DFT results

According to r²SCAN, La8Ru3Ir (Cm, No. 8) has a plasma frequency of 1.61 eV, a rms Fermi velocity of 2.21 ×10⁵ m/s, a resistivity times mean free path of 45.4 ×10⁻¹⁶ Ω m², a lowest plasma frequency of 1.35 eV, a highest plasma frequency of 1.83 eV and a resistivity times mean free path along best axis of 38.4 ×10⁻¹⁶ Ω m².
According to r²SCAN, Mn2Pt9Al (P4/mmm, No. 123) has a plasma frequency of 4.72 eV, a rms Fermi velocity of 4.10 ×10⁵ m/s, a resistivity times mean free path of 9.96 ×10⁻¹⁶ Ω m², a lowest plasma frequency of 4.39 eV, a highest plasma frequency of 4.87 eV and a resistivity times mean free path along best axis of 9.37 ×10⁻¹⁶ Ω m².
According to r²SCAN, Ti4ZnAlC2 (P-6m2, No. 187) has a plasma frequency of 3.93 eV, a rms Fermi velocity of 4.12 ×10⁵ m/s, a resistivity times mean free path of 14.1 ×10⁻¹⁶ Ω m², a lowest plasma frequency of 1.79 eV, a highest plasma frequency of 4.64 eV and a resistivity times mean free path along best axis of 10.4 ×10⁻¹⁶ Ω m².
At the r²SCAN level, V6PdGe (Pm-3, No. 200) shows a plasma frequency of 1.91 eV, a rms Fermi velocity of 1.29 ×10⁵ m/s and a resistivity times mean free path of 19.4 ×10⁻¹⁶ Ω m².